First-principles data

Nb4N5 (I4/m) | r2SCAN | shear modulus: 172 GPa | tensile modulus: 431 GPa
orthorhombic BeGeAsP(110) surface (I212121, orthorhombic), P termination above BeGe, from the bulk band edges | HSE06 | surface electron affinity (EA): 4.15 eV